When LiMnOs3 intermetallic (space group P212121) is calculated with r²SCAN, the volume of the conventional unit cell is 283.6 Å³ and the number of atoms in the cell is 20.
When β-Sn3N4 is calculated with MACE-MPA-0 (machine-learned potential), the volume of the conventional unit cell is 239.0 Å³ and the number of atoms in the cell is 14.
When BaNiRh2 (space group R3m) is calculated with r²SCAN, the volume of the conventional unit cell (hexagonal axes) is 267.2 Å³, the number of formula units Z is 3 and the volume per atom is 22.27 Å³.
We ran r²SCAN+U+rVV10 on K3Tl3CrBr8 (potassium thallium chromium bromide) (space group C2/m) and found that its volume of the conventional unit cell is 1094 Å³ and its number of atoms in the cell is 30.
We ran r²SCAN on Ca2Ta3O8 (calcium tantalum oxide) (space group C2/m) and found that its volume of the conventional unit cell (Z = 2) is 346.6 Å³.
When NiTi2O6 (nickel titanium oxide) (space group P42/mnm) is calculated with r²SCAN+U, the volume of the conventional unit cell is 177.5 Å³ and the number of atoms in the cell is 18.
We ran rVV10 on GeSbTe3 (space group P21/m) and found that its volume of the conventional unit cell is 319.3 Å³ and its number of formula units Z is 2.
When MnBi2O6 (manganese bismuth oxide) (space group P-31m) is calculated with N12 (remark: not the ground state), the volume of the conventional unit cell is 111.0 Å³, the number of atoms in the cell is 9 and the volume per atom is 12.34 Å³.
When BaAgCuSe2 (barium silver copper selenide) (space group Cmme) is calculated with r²SCAN, the volume of the conventional unit cell (20 atoms) is 489.3 Å³ and the volume per atom is 24.46 Å³.
We ran GGA-PBEsol on Au3Cu2In intermetallic (space group P-6m2) and found that its volume of the conventional unit cell (6 atoms) is 96.47 Å³ and its volume per atom is 16.08 Å³.
We ran HSEsol on La3Zn2Ga intermetallic (space group P4/mmm) and found that its volume of the conventional unit cell is 155.9 Å³, its number of formula units Z is 1 and its volume per atom is 25.98 Å³.
When MoW3Se4Te4 (space group Cm) is calculated with MACE-MPA-0+D3(BJ) (machine-learned potential), the volume of the conventional unit cell is 547.0 Å³ and the number of formula units Z is 2.
When Hf3B4O12 (space group R-3) is calculated with GGA-PBE, the volume of the conventional unit cell (hexagonal axes, 57 atoms) is 736.4 Å³ and the volume per atom is 12.92 Å³.
We ran mBEEF on NbPt2Ag intermetallic (space group P4/mmm) and found that its volume of the conventional unit cell is 63.89 Å³ and its number of formula units Z is 1.
When InGa6Sb7 (space group R3) is calculated with r²SCAN, the volume of the conventional unit cell (hexagonal axes) is 1246 Å³, the number of formula units Z is 3 and the volume per atom is 29.66 Å³.
When TlOsOCl4 (space group C2/m) is calculated with SCAN+rVV10, the volume of the conventional unit cell is 301.4 Å³ and the number of atoms in the cell is 14.
When MgPtAl intermetallic (space group F-43m) is calculated with r²SCAN, the volume of the conventional unit cell (Z = 4) is 221.5 Å³ and the volume per atom is 18.46 Å³.
We ran r²SCAN+U on Ba3Fe3O7 (space group P4/mmm) and found that its volume of the conventional unit cell (Z = 1) is 209.4 Å³.
We ran r²SCAN+rVV10 on ZrNI (space group C2/c) and found that its volume of the conventional unit cell is 593.0 Å³, its number of atoms in the cell is 24 and its volume per atom is 24.71 Å³.
When ScInAlN3 (scandium indium aluminum nitride) (space group P3m1) is calculated with PET-MAD-S 1.6 (machine-learned potential), the volume of the conventional unit cell (6 atoms) is 64.16 Å³ and the volume per atom is 10.69 Å³.
We ran PET-OMat-S (machine-learned potential) on Zr3PdSi3 (zirconium palladium silicide) (space group C2/m) and found that its volume of the conventional unit cell is 487.6 Å³ and its number of atoms in the cell is 28.
We ran r²SCAN on Zr2AlO (zirconium aluminum oxide) (space group P63/mmc) and found that its volume of the conventional unit cell (Z = 2) is 128.0 Å³.
We ran GGA-PBEsol on ZrTiO4 (space group Pmma) and found that its volume of the conventional unit cell is 153.3 Å³ and its number of atoms in the cell is 12.
When Pb2TiHfO6 (space group P4mm) is calculated with PBEsol+U, the volume of the conventional unit cell (10 atoms) is 132.0 Å³.
We ran BEEF-vdW on VRh (space group P4/mmm) and found that its volume of the conventional unit cell is 27.59 Å³, its number of formula units Z is 1 and its volume per atom is 13.80 Å³.
When B2 NiTi (space group Pm-3m) is calculated with PW91, the volume of the conventional unit cell is 27.20 Å³ and the number of formula units Z is 1.
When KNi2As2 (space group C2/m) is calculated with r²SCAN, the volume of the conventional unit cell is 205.2 Å³ and the number of formula units Z is 2.
When rock-salt NaCl (space group Fm-3m) is calculated with GGA-PBEsol, the volume of the conventional unit cell (8 atoms) is 176.6 Å³ and the volume per atom is 22.08 Å³.
We ran r²SCAN-L on In2AlP3 (indium aluminum phosphide) (space group I4/mmm) and found that its volume of the conventional unit cell (Z = 2) is 232.0 Å³.
When Pt4In4Al intermetallic (space group R-3m) is calculated with r²SCAN, the volume of the conventional unit cell (hexagonal axes, 27 atoms) is 495.5 Å³.
When Bi2Zn3S2Cl8 (space group C2/m) is calculated with PBE+D3, the volume of the conventional unit cell (30 atoms) is 732.9 Å³.
When Rb4VS4 (rubidium vanadium sulfide) (space group P-43m) is calculated with MACE-MPA-0 (machine-learned potential), the volume of the conventional unit cell (Z = 1) is 292.7 Å³.